First-principles data

[r²SCAN+rVV10] C₄H₅AgN₄S₂ (P-1, No. 2): unit cell volume = 390.7 Å³, number of formula units Z = 2
[RPBE] LaAlO3 (P3m1): volume of the conventional unit cell (Z = 1) = 71.27 Å³, volume per atom = 14.25 Å³
[r²SCAN+rVV10] RbMgAuSe₂ (Cmme, No. 67): unit cell volume = 552.0 Å³, number of atoms in the cell = 20
[HSE06] SrYAgSeTe₂ (Cmcm, No. 63): unit cell volume (Z = 4) = 694.7 Å³
[PBE] Pb2TiSnO6 (Fm-3m): conventional cell volume (Z = 4) = 530.4 Å³, volume per atom = 13.26 Å³
[WC] body-centered cubic niobium: unit cell volume = 35.26 Å³, number of atoms in the cell = 2, volume per atom = 17.63 Å³
[r²SCAN] Zr3Rh2AuAl3 (P-62m): conventional cell volume = 158.9 Å³, number of formula units Z = 1
[MACE-MPA-0+D3(BJ) (machine-learned potential)] MgZn₅O₆ (P31m, No. 157): volume of the unit cell = 145.1 Å³, number of formula units Z = 1, volume per atom = 12.09 Å³
[rev-vdW-DF2] ZrPt₃Se₅Te₃ (P3m1, No. 156): unit cell volume (12 atoms) = 284.5 Å³, volume per atom = 23.71 Å³
[SevenNet-0 (machine-learned potential)] ZnCdTi₄O₁₀ (Amm2, No. 38): unit cell volume (32 atoms) = 460.4 Å³
[PBE] CdZn₃Se₄ (Pmm2, No. 25): volume of the unit cell (8 atoms) = 200.3 Å³
[PET-OMat-S (machine-learned potential)] ZrIr2 (I41/amd): cell volume V = 395.0 Å³, number of formula units Z = 8
[rigid-ion Morse (force field)] TiO₂ (titanium dioxide) (C222₁, No. 20): unit cell volume = 558.6 Å³, number of atoms in the cell = 24
[HSEsol] RbIr₂As₂ (I4/mmm, No. 139): unit-cell volume = 219.2 Å³, number of atoms in the cell = 10
[PBEsol] Zn26GaS27 (F-43m): unit cell volume = 4188 Å³, number of formula units Z = 4, volume per atom = 19.39 Å³
[r²SCAN+U] Ca2BiCrO6 (Cmc21): cell volume (Z = 4) = 581.2 Å³